Computed values

BaPtGa (space group P-6m2, hexagonal) was studied in GGA-PBEsol, where its elastic constant C13 equals 41.16 GPa, its elastic constant C33 equals 62.92 GPa, its elastic constant C44 equals 12.82 GPa, its Drude plasma energy (mean over directions) equals 4.438 eV, its Drude plasma energy (in the basal plane) equals 4.842 eV and its Drude plasma energy (along c) equals 3.493 eV.
Within GGA-PBEsol, TiZnAl2 (space group I4/mmm, tetragonal) is found to have an elastic constant C13 of 58.68 GPa, an elastic constant C33 of 198.9 GPa, an elastic constant C44 of 74.15 GPa, a Drude plasma energy (mean over directions) of 4.831 eV, a Drude plasma energy (in the basal plane) of 4.858 eV and a Drude plasma energy (along c) of 4.777 eV.
Within GGA-PBEsol, V2Ru (space group P-3m1) is found to have an elastic constant C13 of 159.8 GPa, an elastic constant C33 of 417.2 GPa, an elastic constant C44 of 124.7 GPa, a Poisson's ratio (Hill average) of 0.294, a longitudinal speed of sound in a polycrystal of 6.930 km/s and a transverse speed of sound in a polycrystal of 3.742 km/s.
Sc2TiZn6 (space group P6/mmm, hexagonal) was studied in GGA-PBEsol, where its elastic constant C13 equals 53.50 GPa, its elastic constant C33 equals 135.9 GPa, its elastic constant C44 equals 59.00 GPa, its largest spin moment on one atom equals 0.296 μB, its Poisson's ratio (Hill average) equals 0.223 and its longitudinal speed of sound in a polycrystal equals 5.460 km/s.